TaZrSeTe3 [P3m1, no. 156] was studied in LDA (remark: doubtful: it includes the strain energy of another functional's geometry), where its formation energy from the elements equals -0.71 eV atom⁻¹.
Within r2SCAN, PtIr2CoLa6 [R3, no. 146] is found to have a calculated band gap of 0.00 eV.
Within r²SCAN+rVV10, H2BOF3·H2O [P21/c, no. 14] is found to have a nearest-neighbour bond length d(H–O) of 0.97 angstrom and a nearest-neighbour bond length d(B–F) of 1.38 angstrom.
PdLa2O2 [I4/mmm, no. 139] was studied in r2SCAN, where its elastic stiffness constant C11 equals 135 GPa, its elastic stiffness constant C12 equals 40.3 GPa, its elastic stiffness constant C13 equals 33.6 GPa, its elastic stiffness constant C33 equals 104 GPa, its elastic stiffness constant C44 equals 6.6 GPa and its elastic stiffness constant C66 equals 49.6 GPa.
V2Yb2O7 [Fd-3m, no. 227] was studied in r²SCAN+U, where its O 2p electron count per atom (filled states) equals 4.9 and its band center ε_2p − EF of occupied O states equals -3.70 eV.
Within r2SCAN, ZnAg6La2 [P-3m1, no. 164] is found to have a Vzz(La) of -1.21 ×10²¹ V/m², a La quadrupolar asymmetry parameter ηQ of 0.00, a La quadrupolar coupling magnitude of 6.00 MHz, a highest nuclear quadrupole resonance frequency of lanthanum of 1.29 MHz, a Vzz(Ag) of 5.31 ×10²¹ V/m² and an Ag quadrupolar asymmetry parameter ηQ of 0.50.
Within HSE06 with spin-orbit coupling, GaInAg2Po4 [I-4, no. 82] is found to have an E_inv (HSE06, negative for inverted bands) of -0.86 eV.
Within r2SCAN, a (100)-oriented surface of Zr5BN4 [I4/m, no. 87] (a half layer of ZrB termination above ZrN) is found to have a WF of 2.93 eV.
Within r²SCAN with HSE06 band edges, the oxygen vacancy (V_O) in stannic sulfite [P21/c, no. 14] (site 4e at 0.27 0.16 0.21) is found to have a number of unpaired electrons (q = +2) of 0.00, a number of unpaired electrons (q = +1) of 1, a number of unpaired electrons (q = 0) of 0.00, a number of unpaired electrons (q = -1) of 1 and a number of unpaired electrons (q = -2) of 0.00.
Cu4Sr3KCl12 [R32, no. 155] was studied in r²SCAN+U+rVV10, where its DOS at EF equals 0.65 per eV per atom.
A (111)-oriented surface of Heusler InTiNi2 (a half layer of Ni termination above Ti) was studied in r2SCAN, where its WF equals 4.08 eV.
Ag3LaF12 [R-3c, no. 167] was studied in r2SCAN, where its electron effective mass in the ab plane equals 21 mₑ.
caesium hexachlorotantalate [C2/c, no. 15] was studied in HSE06, where its calculated band gap equals 4.03 eV.
CmF3 [P63/mmc, no. 194] was studied in r2SCAN, where its occupation number n_6d per Cm atom equals 0.9, its center of gravity of occupied Cm 6d states relative to the valence band edge Ev equals -4.42 eV, its occupation number n_5f per Cm atom equals 7.1, its center of gravity of occupied Cm 5f states relative to the valence band edge Ev equals -0.61 eV, its F 2p electron count per atom (filled states) equals 5.5 and its centre of gravity of the occupied F 2p states with respect to the top of the valence band equals -3.56 eV.
Within HSE06, SnZn3Co4 [I4/mmm, no. 139] (remark: without LO-TO splitting) is found to have a maximum zone-center phonon frequency (no LO-TO splitting) of 269 cm⁻¹.
Within r²SCAN+rVV10, NpTlSe2F [P21/m, no. 11] is found to have a convex hull distance ΔE_hull of 123 meV atom⁻¹, a cohesive energy (E_coh) of 4.53 eV atom⁻¹, a mass per unit volume of 7.37 g cm⁻³ and a heat of formation with spin-orbit effects included of -1.779 eV atom⁻¹.
Within r²SCAN+rVV10, orthorhombic germanium(II) sulfide [Pnma, no. 62] is found to have a lattice contribution to the thermal conductivity along a at 300 K (Boltzmann transport, r2SCAN functional) of 1.90 W m⁻¹ K⁻¹, a component of the lattice thermal conductivity tensor along b at 300 K (DFT-r2SCAN, BTE) of 11.03 W m⁻¹ K⁻¹, a c-axis lattice thermal conductivity at 300 K from the Boltzmann transport equation with r2SCAN of 4.26 W m⁻¹ K⁻¹, a Λ50 at 300 K (phonon BTE, r2SCAN) of 24.4 nm, an average lattice thermal conductivity κL at 300 K without isotope scattering (Boltzmann transport equation, r2SCAN) of 6.04 W m⁻¹ K⁻¹ and a four-phonon (4ph) share of scattering among the phonons responsible for heat transport at 300 K from the Peierls–Boltzmann equation in r2SCAN of 8.0 %. In experiments on GeS (Pnma), the thermal conductivity is 2 W/(m K) (single crystal, 298 K, approximate).
Within r2SCAN, BeZn4S5 [I-4m2, no. 119] (at 600 K) is found to have a lattice thermal conductivity along the a axis of 9.1 W m⁻¹ K⁻¹, a κ_lat (b axis) of 9.1 W m⁻¹ K⁻¹ and a phonon thermal conductivity parallel to c of 6.8 W m⁻¹ K⁻¹.
InZn5La6 [Cmmm, no. 65] was studied in r2SCAN, where its ρ × λ (worst axis) equals 18.9 ×10⁻¹⁶ Ω m².
Within r²SCAN+rVV10, Pnma NiGe(001)/P63/mmc SrCuAs(10-10) (remark: this method failed a lab check: work of separation) is found to have a separation work of 1.40 J/m2.
Fm-3m GeTe(100) on I4/mmm PbF4(001) was studied in r²SCAN+rVV10, where its separation work equals 1.30 J/m2, its shortest interatomic distance across the interface equals 1.81 angstrom and its interfacial dipole energy equals -3.89 eV.
SnNb3Ta4 [P4/mmm, no. 123] was studied in r2SCAN, where its DOS at EF equals 0.97 per eV per atom.
Within r²SCAN-L, Hf4C2SbP [P-6m2, no. 187] is found to have an average volume per atom of 16.2 Å^3/atom.
Within HSE06, a substitutional scandium impurity at the tantalum site (Sc_Ta) in C15 V2Ta (1 in 8) is found to have a substitution energy of 1.94 eV.